| Crystal | Space group | Functional | Remark | Result |
|---|---|---|---|---|
| hexagonal close-packed palladium | - | GGA-PBE | - | cell volume V (2 atoms) 30.89 Å³ |
| S3 Se1 V1 W1 | P3m1, no. 156 | PBE+D3(BJ) | - | unit cell volume (Z = 1) 105.8 Å³ |
| tungsten | Im-3m, no. 229 | CHGNet 0.3.0 (machine-learned potential) | - | volume of the unit cell 32.32 Å³; number of atoms in the cell 2; volume per atom 16.16 Å³ |
| palladium lead antimonide (Pd6PbSb) | Cm, no. 8 | r2SCAN meta-GGA | - | unit cell volume (Z = 6) 797.6 Å³; volume per atom 16.62 Å³ |
| strontium chromium tantalum oxide (Sr2CrTaO6) | P4/mcc, no. 124 | GGA-PBEsol | not the ground state | unit cell volume (20 atoms) 243.1 Å³ |
| chromium cobalt boride (Cr9CoB6) | I4/m, no. 87 | r2SCAN meta-GGA | - | unit-cell volume 292.5 Å³; number of atoms in the cell 32 |
| BC8 germanium | - | GFN1-xTB (tight binding) | - | unit cell volume (16 atoms) 361.1 Å³ |
| FeRuRh10 | C2/m | HSE06 hybrid DFT | not the ground state; doubtful | cell volume V 324.0 Å³; number of formula units Z 2 |
| intermetallic AgCd | Pm-3m, no. 221 | r2SCAN meta-GGA | - | unit cell volume (2 atoms) 37.40 Å³; volume per atom 18.70 Å³ |
| intermetallic LaScNi17 | R3m, no. 160 | r2SCAN meta-GGA | - | volume of the unit cell (hexagonal axes, Z = 3) 698.8 Å³ |
| In3AlAs3Bi | R3m | GGA-PBEsol | - | cell volume (hexagonal axes) 697.2 Å³; number of formula units Z 3 |
| CdGaON | Pca21 | r2SCAN meta-GGA | - | unit cell volume 214.7 Å³; number of formula units Z 4 |
| palladium nickel boride (PdNi5B2) | Immm, no. 71 | GGA-PBEsol | - | volume of the conventional unit cell (Z = 2) 160.4 Å³ |
| lead sulfide (Pb3S4) | Pbam, no. 55 | GGA-PBEsol | - | unit cell volume 354.4 Å³; number of formula units Z 2; volume per atom 25.31 Å³ |
| scandium cobalt tin germanide (ScCo6Sn4Ge2) | P6/mmm, no. 191 | GGA-PBE | - | unit cell volume 196.2 Å³; number of atoms in the cell 13; volume per atom 15.09 Å³ |
| Cs2PdBr3Cl | Amm2 | AM05 | - | volume of the conventional unit cell 572.7 Å³; number of formula units Z 2; volume per atom 40.91 Å³ |
| HgCd3Te4 | P-43m | r2SCAN+rVV10 | - | volume of the unit cell 277.0 Å³; number of formula units Z 1 |
| Ca3Co2O4Br2 | Immm | r2SCAN+rVV10 | - | unit-cell volume (Z = 2) 341.2 Å³ |
| yttrium beryllium silicide (YBeSi) | P6_3/mmc, no. 194 | r2SCAN meta-GGA | - | conventional cell volume 105.2 Å³; number of atoms in the cell 6 |
| intermetallic CuCo2Ni | I4/mmm, no. 139 | EAM (force field) | - | unit-cell volume (Z = 2) 89.82 Å³; volume per atom 11.23 Å³ |
| Ge4 Pb1 Se1 Te4 | I4/mmm, no. 139 | HISS | - | unit cell volume 543.6 Å³; number of atoms in the cell 20 |
| intermetallic ZrIrCuIn | F-43m, no. 216 | PET-MAD-S 1.6 (machine-learned potential) | - | volume of the unit cell 270.1 Å³; number of atoms in the cell 16 |
| intermetallic RbRh2Bi2 | I4/mmm, no. 139 | r2SCAN+rVV10 | - | volume of the conventional unit cell (10 atoms) 269.9 Å³; volume per atom 26.99 Å³ |
| intermetallic Sc2PdZn | P4/mmm, no. 123 | HSEsol | - | volume of the conventional unit cell 71.34 Å³; number of atoms in the cell 4 |
| tungsten vanadium nitride (WVN2) | P3m1, no. 156 | DFT-LDA | - | unit-cell volume 43.37 Å³; number of formula units Z 1 |
| PbSi2 | P3m1 | DFT-LDA | - | volume of the unit cell 148.2 Å³; number of formula units Z 2 |
| rubidium indium lanthanum sulfide (Rb2InLaS4) | P2/m, no. 10 | r2SCAN meta-GGA | - | cell volume 226.1 Å³; number of formula units Z 1; volume per atom 28.27 Å³ |
| intermetallic ZrNiAg2 | Pmma, no. 51 | r2SCAN meta-GGA | - | unit cell volume (8 atoms) 134.7 Å³ |
| LaAlSi2 | P-3m1 | GGA-PBE | - | cell volume V (Z = 2) 174.1 Å³ |
| Ge1 Pb1 S1 Se1 | Amm2, no. 38 | rev-vdW-DF2 | - | cell volume 194.7 Å³; number of formula units Z 2; volume per atom 24.33 Å³ |
| intermetallic Ta2Al | I4/mmm, no. 139 | OFR2 | - | unit-cell volume (Z = 2) 102.5 Å³; volume per atom 17.08 Å³ |
| SrZnO2 | Pnma | HSEsol | - | volume of the unit cell (Z = 4) 213.4 Å³ |